compound  symmetry  case  theory  result
TaCoB  No. 62  -  DFT (r2SCAN)  absolute local spin moment on Co including SOC 0.25 μ_B; net spin magnetic moment including spin–orbit interaction 0.27 μB per formula unit
KLaMgBr₆  No. 163  -  r2SCAN+rVV10  calculated E_gap 4.44 eV
TiSn₃S₈  No. 164  substitutional nitrogen on the sulfur site (site 3 of 4), sublattice concentration 1/24  DSH  calculated largest E_g near the Fermi energy 1.668 eV; calculated gap between the highest occupied and lowest unoccupied levels 1.668 eV; M_tot per cell 1 μ_B; largest local magnetic moment (spin contribution) 0.645 μ_B
Na₂Ca₂IrO₆  No. 12  -  DFT (r2SCAN)  critical temperature for antiferromagnetic order 35 K; mean-field ordering temperature 52 K; asymptotic Curie temperature -74 K; bandwidth of the spin-wave dispersion 11 meV; highest magnon speed 6.5 km s⁻¹; lowest magnon propagation speed 2.0 km s⁻¹
Ti₃Mn₂Ir  No. 123  -  DFT (r2SCAN)  T_Curie 476 K; mean-field ordering temperature 590 K; asymptotic Curie temperature 590 K
CuBe3AlO5  P3m1  -  DFT (r2SCAN)  clamped-ion permittivity ε_∞ computed with the r2SCAN functional 4.20
Pt₉Sn₂Ge  No. 123  -  DFT (r2SCAN)  modulus of rigidity 57.4 GPa; Young's modulus E 159 GPa; Poisson ratio (ν) 0.38; D_calc 17.9 g/cm^3; bulk modulus 224 GPa; universal elastic anisotropy index 0.33
Ba₂CaBi₂  No. 36  calculated at 300 K  r2SCAN+rVV10  phonon thermal conductivity along the a axis 1.3 W/(m·K); lattice thermal conductivity κ_l in the b direction 0.87 W/(m·K); c-axis phonon thermal conductivity k_ph 0.98 W/(m·K)
Tl₂AgIrCl₆  No. 225  -  r2SCAN+rVV10 shifted to the HSE06 gap  589 nm absorption coefficient due to k-conserving transitions 0.00 per μm; photovoltaic efficiency limit of a 0.5 μm film from direct optical transitions 2.9 %
Ac2(CN2)S2  C2/m  -  DFT (r2SCAN)  average electron effective mass 1.20 m_e
InOF(101) deposited on AlSb(110)  -  -  r2SCAN+rVV10 with HSE06 band edges  valence band offset ΔE_v (positive if lower in AlSb) -3.29 eV; conduction band offset ΔE_c (positive if lower in AlSb) -1.70 eV
MgTi₂O₄  No. 227  -  LDA+U  calculated E_gap 0.00 eV